Computed values

[vdW-DF3-opt1] In2RhIr in P4/mmm: unit cell volume = 66.05 Å³, number of formula units Z = 1, volume per atom = 16.51 Å³
[PBEsol] Ni5Nb2Ta2 in Immm: unit cell volume = 243.8 Å³, number of formula units Z = 2
[r²SCAN+rVV10] MgCd3S4 in P-43m: unit cell volume = 194.9 Å³, number of atoms in the cell = 8
[r²SCAN+D4] AlGaIn2O6 in Cm: unit cell volume = 222.1 Å³, number of formula units Z = 2, volume per atom = 11.11 Å³
[r²SCAN+rVV10] HgAg2SeBr2 in Cmc21: unit cell volume = 635.8 Å³, number of atoms in the cell = 24
[PBEsol] Pt3Fe2Co in Pmm2: unit cell volume (6 atoms) = 79.57 Å³
[r²SCAN+rVV10] K2CrO4 in Pnma: unit cell volume (Z = 4) = 448.3 Å³
[r²SCAN+SOC] Cu2Ag2Ba2Se3S in Cm: unit cell volume = 477.5 Å³, number of formula units Z = 2
[SevenNet-0 (machine-learned potential)] Hf2SrBaO6 in P4/mmm: unit cell volume (10 atoms) = 145.1 Å³
[MEAM (force field)] Fe3Mn in P-6m2: unit cell volume = 47.59 Å³, number of formula units Z = 1
[r2SCAN] AcGe2 in P4332: unit cell volume (12 atoms) = 321.8 Å³
[PBEsol] Al7Ga8Ag16SbTe32 in I-4: unit cell volume = 3869 Å³, number of formula units Z = 2